First-principles data

| compound | theory | minimum interfacial distance [angstrom] | interface dipole Δ [eV] |
|---|---|---|---|
| Fm-3m Pt(110) on P-43m Cu3TaTe4(110) | r2SCAN+rVV10 | 2.48 | 0.31 |